DFT-r2SCAN gives Au2InGa2 (P63/mmc) a unit cell volume (10 atoms) of 201.6 Å³. DFT-PBE predicts that Hf4Si3Ge (P2/m) has a cell volume V of 144.3 Å³ and a number of atoms in the cell of 8. PET-MAD-S 1.6 (machine-learned potential) predicts that tetragonal FrLiHgTe2 (I-4m2) has a conventional cell volume of 352.5 Å³ and a number of atoms in the cell of 10. DFT-PBEsol predicts that TaAl3 (Pm-3m) has a unit cell volume of 62.51 Å³ and a number of formula units Z of 1. r2SCAN+rVV10 predicts that cubic perovskite caesium germanium iodide has a cell volume V of 203.1 Å³ and a number of atoms in the cell of 5. SevenNet-0 (machine-learned potential) gives rhombohedral CaGeS2 (R-3m) a unit cell volume (hexagonal axes) of 261.6 Å³ and a number of atoms in the cell of 12. DFT-r2SCAN gives IrSi2 (C2/m) a unit cell volume of 177.9 Å³, a number of formula units Z of 4 and a volume per atom of 14.83 Å³. SCAN predicts that cubic RhCuAl2 (Fm-3m) has a unit-cell volume of 206.6 Å³, a number of atoms in the cell of 16 and a volume per atom of 12.91 Å³. SevenNet-l3i5 (machine-learned potential) gives monoclinic Y2Ni2Cu3 (C2/m) a unit cell volume of 229.3 Å³ and a number of atoms in the cell of 14. DFT-r2SCAN gives orthorhombic Mg2Ti2NbN5 (Pnma) a cell volume of 394.8 Å³, a number of formula units Z of 4 and a volume per atom of 9.870 Å³. DFT-PBEsol gives monoclinic ScAuV2O7 (C2) a cell volume V of 298.7 Å³ and a number of formula units Z of 2. DFT-PBE predicts that orthorhombic Ba2SrHf3O9 (Cmmm) has a cell volume of 440.6 Å³ and a number of atoms in the cell of 30. DFT-PBEsol gives tetragonal Sc2PdRh (P4/mmm) a volume of the conventional unit cell (Z = 4) of 268.2 Å³ and a volume per atom of 16.76 Å³. DFT-r2SCAN gives Tl2PbMgO6 (R3) a cell volume (hexagonal axes) of 394.2 Å³ and a number of atoms in the cell of 30. DFT-PBE predicts that orthorhombic Be3PBi (Pmm2) has a cell volume V (5 atoms) of 82.38 Å³ and a volume per atom of 16.48 Å³. r2SCAN+rVV10 gives monoclinic CsAuI4 (C2/c) a unit-cell volume (Z = 4) of 1027 Å³ and a volume per atom of 42.79 Å³. DFT-PBE predicts that TlNi2S3 (P-3m1) has a cell volume (12 atoms) of 242.6 Å³. DFT-r2SCAN predicts that orthorhombic Ca2GaSi (Amm2) has a unit cell volume (8 atoms) of 200.3 Å³. DFT-r2SCAN gives tetragonal TiTa2W3 (P4/mmm) a unit-cell volume of 99.13 Å³ and a number of atoms in the cell of 6. r2SCAN+rVV10 predicts that Sb2(NH3)O3 (P31m) has a conventional cell volume of 120.3 Å³ and a number of atoms in the cell of 9. DFT-r2SCAN predicts that ScW3Re2B4 (P42/mmc) has a unit cell volume (Z = 2) of 230.6 Å³ and a volume per atom of 11.53 Å³. SevenNet-0 (machine-learned potential) predicts that orthorhombic BeCu2PbTe4 (Fmm2) has a unit cell volume (Z = 4) of 918.8 Å³. DFT-r2SCAN gives tetragonal CaMg2Au4 (I4/mmm) a unit-cell volume of 274.1 Å³ and a number of atoms in the cell of 14. r2SCAN+U predicts that monoclinic Ba3YU2O9 (Cm) has a unit cell volume (Z = 2) of 509.7 Å³. DFT-r2SCAN predicts that Cu2MgSiS4 (I-42m) has a unit cell volume of 297.3 Å³, a number of atoms in the cell of 16 and a volume per atom of 18.58 Å³. DFT-HSE06 gives orthorhombic Cd3HgSSe3 (Amm2) a unit cell volume of 452.3 Å³ and a number of atoms in the cell of 16. DFT-r2SCAN predicts that cubic Ba3Ru4O12 (Im-3m) has a cell volume V of 495.9 Å³ and a number of atoms in the cell of 38. DFT-PBEsol predicts that triclinic Sc4Ir (P-1) has a volume of the conventional unit cell of 103.8 Å³ and a number of atoms in the cell of 5. DFT-r2SCAN predicts that tetragonal Ga2NSb (P-4m2) has a volume of the unit cell of 75.59 Å³, a number of formula units Z of 1 and a volume per atom of 18.90 Å³. r2SCAN+rVV10 predicts that RbBe2F5 (R3) has a volume of the conventional unit cell (hexagonal axes, 24 atoms) of 340.1 Å³ and a volume per atom of 14.17 Å³. r2SCAN+U gives rhombohedral AgFe(CO3)2 (R-3) a cell volume (hexagonal axes) of 325.8 Å³, a number of formula units Z of 3 and a volume per atom of 10.86 Å³. DFT-r2SCAN gives orthorhombic Ba2InGaO5 (Imma) a unit-cell volume (Z = 4) of 565.9 Å³.